First-principles data

According to r²SCAN, Y5In2Ga2 [Cmce] has an energy above the ground-state hull of 60 meV/atom, an E_coh of 4.06 eV atom⁻¹, a DOS at EF of 0.71 per eV per atom, a γ_bare of 15.03 mJ/(mol K²) and a theoretical density of 5.61 g cm⁻³.